DFT results

Task: estimate the PET-OMAD-S (machine-learned potential) result for Nb3Ta3P4N2 (space group C2, No. 5).
Answer: conventional cell volume 335.6 Å³ and number of formula units Z 2

Task: estimate the DFT-PBEsol result for CoMg4 (space group I4/m, No. 87).
Answer: conventional cell volume (10 atoms) 182.9 Å³ and volume per atom 18.29 Å³

Task: estimate the DFT-PBEsol result for L10 iron palladium (space group P4/mmm, No. 123).
Answer: conventional cell volume 26.32 Å³, number of atoms in the cell 2 and volume per atom 13.16 Å³

Q: What does r²SCAN+D3(BJ)-ATM give for InPdTa (space group Cmcm, No. 63)?
A: The conventional cell volume is 210.2 Å³ and the number of atoms in the cell is 12.

Q: What does DFT-PBEsol give for Zn2SrO3 (space group Cmc21, No. 36)?
A: The conventional cell volume is 336.5 Å³ and the number of formula units Z is 4.

Q: What does r²SCAN+U+rVV10 give for MnRbCl4 (space group Amm2, No. 38)?
A: The conventional cell volume is 338.3 Å³ and the number of formula units Z is 2.

Task: estimate the rigid-ion Morse (force field) result for TiSi2O6 (space group C2).
Answer: conventional cell volume 258.5 Å³ and number of atoms in the cell 18

Task: estimate the r²SCAN+rVV10 result for NbSiSb (space group P4/nmm, No. 129).
Answer: conventional cell volume (6 atoms) 108.8 Å³